- Ba2RhPt3Sb4 in P-4m2, 121Sb Mössbauer spectrum: r²SCAN mean isomer shift against InSb 0.55 mm/s
- Ba11Sb10 in Immm, 121Sb Mössbauer spectrum: r²SCAN+rVV10 mean isomer shift against InSb 0.40 mm/s